r²SCAN gives CrMnGaC (P-3m1) a magnetization M of 0.00 μ_B/atom.

r2SCAN+U+rVV10 predicts that Cu3NiBr8 (C2/m) has a formation energy relative to the convex hull of 15 meV atom⁻¹ and a mass density of 5.06 g/cm^3.

r²SCAN predicts that Ni$_6$Zn$_2$N (P4/mmm, #123) has a shear elastic modulus of 77.7 GPa, a Young modulus of 206 GPa, a ν of 0.33, a mass density of 8.62 g/cm^3, a bulk modulus −V(∂P/∂V) of 197 GPa and a universal anisotropy index A^U of 0.32.

r²SCAN gives SrMgSbF (P4/nmm, #129) a specific isochoric heat capacity c$_v$ at T = 298 K of 0.371 kJ/(kg K).

r2SCAN+U predicts that Y$_3$TiO$_6$ (Ia$\bar{3}$, #206) (remark: the magnetic order is undecided) has a magnetization M of 0.10 μ_B/atom.

r²SCAN predicts that Ba$_2$MgAu (P4/mmm, #123) has an imaginary part of the interband dielectric function at 3 eV of 4.7 and an imaginary part of the interband dielectric function at 5 eV of 2.9.

r²SCAN gives K$_5$NbO$_4$Cl$_2$ (Amm2, #38) an electric field gradient (EFG) V$_{zz}$ at niobium nuclei of -2.96 ×10²¹ V/m², a η$_Q$(Nb) of 0.38, a Nb quadrupolar coupling magnitude of 22.9 MHz, a frequency of the uppermost Nb NQR line of 3.77 MHz, an electric field gradient (EFG) V$_{zz}$ at chlorine nuclei of -3.11 ×10²¹ V/m² and a η$_Q$(Cl) of 0.44.

r²SCAN gives Ti$_3$TaZn$_2$ (Pmmm, #47) a shear elastic modulus of 52.9 GPa, a Young modulus of 139 GPa, a ν of 0.31, a mass density of 7.80 g/cm^3, a bulk modulus −V(∂P/∂V) of 124 GPa and a universal anisotropy index A^U of 3.0.

PBE0 gives Si incorporated on the Hf sublattice complexed with an O interstitial in o-HfO$_2$ (Pca2$_1$, #29) a transition level ε(2+/+) measured from the VBM of 1.47 eV, a transition level ε(+/0) measured from the VBM of 1.59 eV and a transition level ε(0/2−) measured from the VBM of 2.71 eV.

HSE gives LaYSc$_2$Au$_4$Si$_4$ (C2/m, #12) a V/N of 19.9 Å³/atom.

r²SCAN predicts that ScInAl$_2$N$_4$ (C2/m, #12) has a shortest bond length from Al to its first coordination sphere of 2.063 Å and a distance from Al to its farthest first-shell neighbor of 2.109 Å.

HSE gives Mn$_2$FeF$_6$ (P4$_2$/mnm, #136) a calculated E$_g$ (direct) of 3.55 eV.